crystal, space group, functional, result
Cs2MnF4 (cesium tetrafluoromanganate(II)), "I4/mmm, tetragonal", SevenNet-0 (machine-learned potential), unit-cell volume 292.9 Å³; number of formula units Z 2
Y3Au2Cu3, P-62m, r2SCAN, unit-cell volume (8 atoms) 163.8 Å³
KLiSe, P4/nmm, PBEsol, unit-cell volume 142.8 Å³; number of atoms in the cell 6
Cd3Hg2S4Te, "Imm2, orthorhombic", PBEsol, unit-cell volume 533.0 Å³; number of atoms in the cell 20; volume per atom 26.65 Å³
Ag2AlIO6, "R3, rhombohedral", r2SCAN, unit-cell volume (hexagonal axes) 378.3 Å³; number of atoms in the cell 30
Ba2Sr2Zn, P4/mmm, AM05, unit-cell volume 231.1 Å³; number of atoms in the cell 5
Be4MgSSe4, "R3m, rhombohedral", PET-OMat-S (machine-learned potential), "unit-cell volume (hexagonal axes, 30 atoms) 553.7 Å³"
Ca2CuFe2O5, "Cmmm, orthorhombic", PBE+U, unit-cell volume (Z = 2) 254.0 Å³
Ca2GeO6Ti, "Fm-3m, cubic", rigid-ion Morse (force field), unit-cell volume 437.8 Å³; number of atoms in the cell 40; volume per atom 10.94 Å³
CuTcO4, Fd-3m, r²SCAN+U+rVV10, unit-cell volume 627.4 Å³; number of formula units Z 8
Sr2AgZn, Fm-3m, r2SCAN, unit-cell volume (16 atoms) 471.4 Å³; volume per atom 29.46 Å³
BaAuSi, P-6m2, PBE, unit-cell volume 82.62 Å³; number of formula units Z 1
ZnGeN2 (zinc germanium dinitride), "Ima2, orthorhombic", PET-OMat-S (machine-learned potential), unit-cell volume 221.6 Å³; number of atoms in the cell 16
GeHfO8Si2, "I-4m2, tetragonal", PBEsol, unit-cell volume 243.4 Å³; number of atoms in the cell 24
ZnCd2F2Br4, P4/mmm, PBEsol+U, unit-cell volume 482.2 Å³; number of atoms in the cell 18
GeIr3, "I4/mcm, tetragonal", PET-OMat-S (machine-learned potential), unit-cell volume (Z = 4) 233.7 Å³
SnGe, P3m1, r2SCAN, unit-cell volume (8 atoms) 230.2 Å³; volume per atom 28.78 Å³
Fe3Os2, "R-3m, rhombohedral", r2SCAN, unit-cell volume (hexagonal axes) 194.7 Å³; number of atoms in the cell 15; volume per atom 12.98 Å³
Br4GePb, "C2, monoclinic", SCAN+rVV10, unit-cell volume 389.1 Å³; number of atoms in the cell 12
Hg4Se2Te3Zn, "Imm2, orthorhombic", r2SCAN, unit-cell volume 631.2 Å³; number of formula units Z 2
CrFeLaMnN4, "P4/nmm, tetragonal", r2SCAN, unit-cell volume 192.5 Å³; number of formula units Z 2
Co2Ge3Pd3, "P6_3/mcm, hexagonal", r2SCAN, unit-cell volume 219.8 Å³; number of formula units Z 2
CrV5, "Cmmm, orthorhombic", r2SCAN, unit-cell volume 154.7 Å³; number of formula units Z 2; volume per atom 12.89 Å³
AgI3O9Pd, "P-1, triclinic", vdW-DF3-opt2, unit-cell volume (Z = 2) 424.8 Å³